r2SCAN meta-GGA gives RbMgAgTe2 in I-4m2 (+1% uniaxial strain along [001], other dimensions held) (remark: without LO-TO splitting) an ω_max(Γ) of 250 cm^-1. r2SCAN meta-GGA predicts that Fe2TmGe2 in I4/mmm, #139 has a ħω_p of 3.97 eV, an rms Fermi velocity ⟨v_F²⟩^(1/2) of 5.70 ×10⁵ m/s, a product of electrical resistivity ρ and carrier mean free path λ of 19.8 ×10⁻¹⁶ Ω m², a min. plasma freq. of 3.74 eV, a plasma frequency along the direction where it is highest of 4.38 eV and a resistivity–mean free path product along the best axis of 18.5 ×10⁻¹⁶ Ω m². DFT (PBEsol) predicts that V2CrBaAgNaO8 in P3m1, #156 has a D(E) averaged from about 0.4 eV below to about 0.4 eV above EF of 0.257 states/eV per atom, an electron spin polarization in an energy window around EF of -64.91 % and a maximum local spin moment of 2.182 μ_B. r2SCAN meta-GGA gives Cd5SSe2Te2 in R3m, #160 a lowest optical phonon frequency at Γ (imaginary shown as negative) of 15.01 cm^-1. r²SCAN+rVV10 with HSE06 band edges gives P4/mbm Nb3Si2(111) on C2/m AlNbO4(20-1) (remark: this method failed a lab check: a barrier's change between two metals on one substrate) a φBn of 0.66 eV and a φBp of 4.45 eV. r²SCAN+rVV10 gives WN(10-12) deposited on ZnSb(100) a shortest distance across the interface of 2.66 Å. r²SCAN+rVV10 and r²SCAN predicts that Al2HgTe4 in I-4, #82 has a Raman shift of the strongest line of 103 cm^-1, an area % of the strongest Raman peak of 58, a scattering efficiency per unit path length and solid angle of the strongest Raman peak of 6800 ×10⁻⁹ per cm per sr, a Raman scattering efficiency dS/dΩ summed over all modes of 12000 ×10⁻⁹ per cm per sr and a ⟨ε∞⟩ of 8.28. r2SCAN meta-GGA gives SnClF3 in I4_1/a, #88 a bulk modulus B of 6 GPa. r2SCAN meta-GGA gives sevenfold CoSi2(001)/Si(001) interface with As substituted for Si (1.69 × 10¹⁴ atoms per square centimeter) (remark: an idealized interface; this method failed its lab check) an electron Schottky barrier height of 0.08 eV and a Schottky barrier height to p-type material, φBp of 0.69 eV. r²SCAN+rVV10 gives V2LiS4 in F-43m, #216 a crystal density of 3.22 g/cm^3, an energy above the lowest-energy combination of other phases of 53 meV/atom and a crystal binding energy relative to isolated atoms of 4.60 eV per atom. r2SCAN meta-GGA predicts that PtRhFeV in Pmmm, #47 has a log-log slope of magnetic moment versus volume of 1.14 and a bulk modulus of 216 GPa. HSEsol gives BiCu2In in Pmmn, #59 a cell volume per atom of 19.4 Å³/atom. r²SCAN0 gives Ag6Mo10O33 in P-1 an E_f of -1.68 eV per atom. DFT (PBEsol) gives a V_{Ag}× center in AgPdPt2Sc4 in R-3m, #166 (32-site supercell, all Δμ = 0 relative to the elemental phases) a ΔEf of 0.64 eV. r2SCAN meta-GGA gives La3Rh4Si2 in C2/m an interband ε2 at 3 eV of 14 and an interband ε2 at 5 eV of 7.0. MACE-MPA-0 (machine-learned potential) predicts that Mn2Fe3Pt5 in P4/mmm (remark: not the ground state) has a VRH shear modulus G of 83.32 GPa, a VRH Young's modulus of 219.4 GPa, an elastic tensor component C11 of 301.7 GPa, an elastic tensor component C12 of 110.6 GPa, an elastic tensor component C13 of 173.0 GPa and an elastic tensor component C33 of 285.8 GPa.